| Formula | Symmetry | Case | Method | Zero-phonon transition energy for hole capture by the q = 0 defect [eV] | Relaxation energy for hole capture in charge state 0 [eV] | Average phonon energy for hole capture in charge state 0 [meV] | Lower limit on the Huang–Rhys factor for hole capture by a center of charge 0 | ΔEb (classical, nonradiative hole capture, q = 0) [eV] | PL peak position for radiative hole capture by the 0 charge state [eV] |
|---|---|---|---|---|---|---|---|---|---|
| hexagonal La2O3 | P-3m1 | Ti on La's site | HSE06 | 3.97 | 1.46 | 67 | 21.7 | 1.08 | 2.51 |